Simulation summary

* rhombohedral AgRh2Mg4 [R-3m]: r²SCAN closest Mg–Rh contact distance 2.62 angstrom, closest Mg–Ag contact distance 2.77 angstrom
* orthorhombic ReBr2Cl2 [Fdd2]: r2SCAN+rVV10 highest magnetic moment on any atom 1.53 Bohr magnetons, μ_0M_s 0.00 T, FM stabilisation energy against the most favourable competing order -48.1 meV per magnetic atom
* monoclinic AcLiRbCl5 [C2/c]: r2SCAN+rVV10 closest Li–Cl contact distance 2.36 angstrom, closest Ac–Cl contact distance 2.87 angstrom, closest Rb–Cl contact distance 3.20 angstrom
* C7H8Cl2O4 [C2]: r2SCAN+rVV10 hole effective mass along the b axis 8.2 m_0, hole effective mass at 2° from the a* axis 20 m_0
* orthorhombic CuTlCs2Br5 [Cmc2_1]: r2SCAN+U+rVV10 net magnetization 0.00 μB/atom
* orthorhombic W2O11P2 [Pnma]: r²SCAN average on-site force constant of W 803 N/m, average on-site force constant of P 986 N/m, average on-site force constant of O 360 N/m
* Co5Ga6 [Immm]: PET-OMat-S (machine-learned potential) V/N 12.8 Å3/atom
* Lu2NiO4 [Pnma]: r2SCAN+U V/N 11.6 Å3/atom